First-principles data

LuGe (lutetium germanide) (Cmcm, No. 63) by GGA-PBE -> energy of formation -0.79 eV/atom
graphite (C) (P6₃/mmc, No. 194) by r²SCAN+D3 -> energy of formation 0.00 eV/atom; vs measured: C (diamond, Fd-3m): formation enthalpy 1.897 kJ/mol (298.15 K)
double perovskite NbLa₂LiO₆ by r²SCAN -> energy of formation -3.32 eV/atom
Ca₂MoN₃ (calcium molybdenum nitride) (P1̄, No. 2) by r²SCAN+rVV10 -> energy of formation -1.14 eV/atom
Ti2Ni2Sn (P4/mbm) by r²SCAN -> energy of formation -0.47 eV/atom
full-Heusler AlFe₂Nb by GGA-PBEsol -> energy of formation -0.44 eV/atom
Ba2Ag4PbS5 (R-3m) by HSE -> energy of formation -0.93 eV/atom
IrPS (P2₁3, No. 198) by HSE -> energy of formation -0.95 eV/atom
K₂HfO₃ (potassium hafnium oxide) (Cmcm, No. 63) by r²SCAN -> energy of formation -2.72 eV/atom
L12 Al₃Li by r²SCAN -> energy of formation -0.08 eV/atom
SrAl₂P₂ (strontium aluminum phosphide) (R3̄m, No. 166) by GGA-PBE -> energy of formation -0.74 eV/atom
intermetallic Zr₄RhCu (I422, No. 97) by r²SCAN -> energy of formation -0.36 eV/atom
RbO₃Cl (R3m, No. 160) by revPBE+D3(BJ) -> energy of formation -0.77 eV/atom; vs measured: formation enthalpy -392.4 kJ/mol (298 K)
LiNiSb₂ (lithium nickel antimonide) (P3̄m1, No. 164) by r²SCAN -> energy of formation -0.38 eV/atom
K₃AlH₆ (potassium aluminum hydride) (P2₁/c, No. 14) by r²SCAN -> energy of formation -0.30 eV/atom
famatinite-type In₀.₂₅Ga₀.₇₅P (I4̄2m, No. 121) by r²SCAN -> energy of formation -0.47 eV/atom
ordered InP₀.₇₅As₀.₂₅ (I4̄2m, No. 121) by GGA-PBEsol -> energy of formation -0.20 eV/atom
Sc₂Ni₃CuSi₄ (scandium nickel copper silicide) (P4̄m2, No. 115) by r²SCAN -> energy of formation -0.73 eV/atom
SnSbAs₂ (R3m, No. 160) by r²SCAN -> energy of formation 0.01 eV/atom
intermetallic Ca₂PtSn (Fm3̄m, No. 225) by GGA-PBE -> energy of formation -0.66 eV/atom
In2ZrCl6 (Fm-3m) by GGA-PBE -> energy of formation -1.45 eV/atom
Rb₁₀Li₄Fe₅O₂₀ (rubidium lithium iron oxide) (Cmc2₁, No. 36) by r²SCAN+U -> energy of formation -1.54 eV/atom
Zr₂Ir₆B (zirconium iridium boride) (Fm3̄m, No. 225) by GGA-PBEsol -> energy of formation -0.82 eV/atom
TlHCl₂ (I4/mcm, No. 140) by r²SCAN -> energy of formation -0.90 eV/atom